With r2SCAN+U+rVV10, we obtain for Ni2O3 [No. 167] a unit-cell volume (hexagonal axes, 30 atoms) of 270.9 Å³.

With DFT-PBEsol, we obtain for FeTeS [Pmn21] a unit-cell volume of 100.4 Å³ and a number of atoms in the cell of 6.

With DFT-r2SCAN, we obtain for Hf6Ge [No. 176] a unit-cell volume of 293.2 Å³ and a number of formula units Z of 2.

Calculations on ScCuSe2 [No. 164] with DFT (LDA) yield a unit-cell volume of 73.13 Å³ and a number of atoms in the cell of 4.

Calculations on Ga5Al2PAs6 [R3m] with SevenNet-0 (machine-learned potential) yield a unit-cell volume (hexagonal axes, 42 atoms) of 976.2 Å³.

With DFT-r2SCAN, we obtain for LaTh2PuS4 [No. 10] a unit-cell volume of 189.6 Å³ and a number of formula units Z of 1.

Calculations on CoNb3Se6 [No. 182] with DFT-r2SCAN yield a unit-cell volume (Z = 2) of 399.6 Å³ and a volume per atom of 19.98 Å³.

Calculations on HgB2C8N8 [No. 164] with r2SCAN+D3(BJ) yield a unit-cell volume of 312.0 Å³ and a number of atoms in the cell of 19.

Calculations on KNa3N4Cl2 [No. 8] with DFT (LDA) yield a unit-cell volume of 338.1 Å³ and a number of formula units Z of 2.

With MS2, we obtain for BeTe [No. 216] a unit-cell volume of 177.8 Å³ and a number of atoms in the cell of 8.

With rVV10, we obtain for TaMoSe3Te [No. 8] a unit-cell volume (Z = 4) of 565.4 Å³.

With DFT-PBEsol, we obtain for Ge6SiC5 [No. 8] a unit-cell volume of 317.1 Å³, a number of atoms in the cell of 24 and a volume per atom of 13.21 Å³.